La2Ir4AuGe3 [P-4m2] was studied in DFT-r2SCAN, where its convex hull distance ΔE_hull equals 81 meV atom⁻¹, its cohesive energy per atom equals 5.87 eV per atom, its DOS at the Fermi level equals 0.48 per eV per atom, its bare electronic specific heat coefficient γ equals 11.4 mJ/(mol K²), its crystal density equals 12.68 g cm⁻³ and its SOC-corrected formation energy equals -0.713 eV per atom.
Ba3Cu3Si2 [R-3m, no. 166] was studied in DFT-r2SCAN, where its convex hull distance ΔE_hull equals 23 meV atom⁻¹, its cohesive energy per atom equals 3.68 eV per atom, its DOS at the Fermi level equals 0.42 per eV per atom, its bare electronic specific heat coefficient γ equals 7.92 mJ/(mol K²) and its crystal density equals 5.52 g cm⁻³.
Within DFT-r2SCAN, La2YPd2AgIn3 [Amm2, no. 38] is found to have a convex hull distance ΔE_hull of 18 meV atom⁻¹, a cohesive energy per atom of 4.12 eV per atom, a DOS at the Fermi level of 0.58 per eV per atom, a bare electronic specific heat coefficient γ of 12.33 mJ/(mol K²) and a crystal density of 7.96 g cm⁻³.
PtAu4 [I4/m, no. 87] was studied in DFT-r2SCAN, where its convex hull distance ΔE_hull equals 22 meV atom⁻¹, its cohesive energy per atom equals 3.85 eV per atom, its DOS at the Fermi level equals 0.30 per eV per atom, its bare electronic specific heat coefficient γ equals 3.60 mJ/(mol K²), its crystal density equals 19.2 g cm⁻³ and its SOC-corrected formation energy equals 0.020 eV per atom.
Within DFT-r2SCAN, Na4Ce3InS8 [R-3m] is found to have a convex hull distance ΔE_hull of 35 meV atom⁻¹, a cohesive energy per atom of 4.45 eV per atom, a DOS at the Fermi level of 0.32 per eV per atom, a bare electronic specific heat coefficient γ of 12.0 mJ/(mol K²) and a crystal density of 3.83 g cm⁻³.
Within DFT-r2SCAN, Hf2TaMn9 [R-3m, no. 166] is found to have a convex hull distance ΔE_hull of 136 meV atom⁻¹, a cohesive energy per atom of 4.13 eV per atom, a DOS at the Fermi level of 0.71 per eV per atom, a bare electronic specific heat coefficient γ of 20.0 mJ/(mol K²), a crystal density of 9.51 g cm⁻³ and a SOC-corrected formation energy of 0.017 eV per atom.
Within DFT-r2SCAN, Cu3Se2S [Cmcm, no. 63] is found to have a convex hull distance ΔE_hull of 0.0 meV atom⁻¹, a cohesive energy per atom of 3.52 eV per atom, a DOS at the Fermi level of 0.32 per eV per atom, a bare electronic specific heat coefficient γ of 4.50 mJ/(mol K²) and a crystal density of 5.69 g cm⁻³.
Within r2SCAN+U, K2UW3O12 [R-3m, no. 166] is found to have a convex hull distance ΔE_hull of 58 meV atom⁻¹, a DOS at the Fermi level of 0.13 per eV per atom, a bare electronic specific heat coefficient γ of 5.4 mJ/(mol K²), a crystal density of 6.02 g cm⁻³ and a density of states at the Fermi level with spin-orbit coupling of 0.14 per eV per atom.
Within r2SCAN+rVV10, AgNb2Te4 [Pm] is found to have a convex hull distance ΔE_hull of 21 meV atom⁻¹, a cohesive energy per atom of 4.27 eV per atom, a DOS at the Fermi level of 0.43 per eV per atom, a bare electronic specific heat coefficient γ of 7.14 mJ/(mol K²), a crystal density of 7.37 g cm⁻³ and a SOC-corrected formation energy of -0.443 eV per atom.
Within DFT-r2SCAN, SrMg2Au2Ge2 [R-3m, no. 166] is found to have a convex hull distance ΔE_hull of 34 meV atom⁻¹, a cohesive energy per atom of 3.41 eV per atom, a DOS at the Fermi level of 0.29 per eV per atom, a bare electronic specific heat coefficient γ of 4.83 mJ/(mol K²), a crystal density of 7.34 g cm⁻³ and a SOC-corrected formation energy of -0.595 eV per atom.
ScMnFe2C [P4/mmm, no. 123] was studied in DFT-r2SCAN, where its convex hull distance ΔE_hull equals 219 meV atom⁻¹, its cohesive energy per atom equals 4.88 eV per atom, its DOS at the Fermi level equals 0.59 per eV per atom, its bare electronic specific heat coefficient γ equals 6.95 mJ/(mol K²) and its crystal density equals 5.83 g cm⁻³.
Within DFT-r2SCAN, Ti5MnPt6 [Immm, no. 71] is found to have a convex hull distance ΔE_hull of 19 meV atom⁻¹, a cohesive energy per atom of 6.01 eV per atom, a DOS at the Fermi level of 0.53 per eV per atom, a bare electronic specific heat coefficient γ of 15.1 mJ/(mol K²), a crystal density of 13.31 g cm⁻³ and a SOC-corrected formation energy of -0.935 eV per atom.
CrTiTe4 [P2/m, no. 10] was studied in r2SCAN+rVV10, where its convex hull distance ΔE_hull equals 23 meV atom⁻¹, its cohesive energy per atom equals 3.70 eV per atom, its DOS at the Fermi level equals 0.34 per eV per atom, its bare electronic specific heat coefficient γ equals 4.80 mJ/(mol K²), its crystal density equals 6.16 g cm⁻³ and its SOC-corrected formation energy equals -0.584 eV per atom.
LaAgGa2Al [I-4m2, no. 119] was studied in DFT-r2SCAN, where its convex hull distance ΔE_hull equals 0.0 meV atom⁻¹, its cohesive energy per atom equals 3.78 eV per atom, its DOS at the Fermi level equals 0.25 per eV per atom, its bare electronic specific heat coefficient γ equals 2.95 mJ/(mol K²) and its crystal density equals 6.71 g cm⁻³.
Within DFT-r2SCAN, La3Pd4 [Cmcm, no. 63] is found to have a convex hull distance ΔE_hull of 22 meV atom⁻¹, a cohesive energy per atom of 4.87 eV per atom, a DOS at the Fermi level of 0.64 per eV per atom, a bare electronic specific heat coefficient γ of 10.57 mJ/(mol K²) and a crystal density of 8.40 g cm⁻³.
Within r2SCAN+rVV10, Y8PTe4S3 [R-3m, no. 166] is found to have a convex hull distance ΔE_hull of 23 meV atom⁻¹, a cohesive energy per atom of 5.52 eV per atom, a DOS at the Fermi level of 0.26 per eV per atom, a bare electronic specific heat coefficient γ of 9.8 mJ/(mol K²), a crystal density of 5.60 g cm⁻³ and a SOC-corrected formation energy of -1.918 eV per atom.